Simulation summary

Calculations on NbTiSr2O6 [C2/m, monoclinic] with PBEsol+DMFT yield a maximum dynamically screened moment of a d shell in the paramagnetic state of 0.151 Bohr magnetons, a largest instantaneous d-electron local moment of 1.434 Bohr magnetons and a m*/m_band of 1.225.